First-principles data

compound; symmetry; system; method; density of states within about 0.2 eV of the Fermi level [states/eV per atom]
IrO2; P4_2/mnm, tetragonal; -; revTPSS; 0.500
(110) MgNi2H3 surface; Cmce, orthorhombic; 6.0 Å film; r2SCAN meta-GGA; 0.280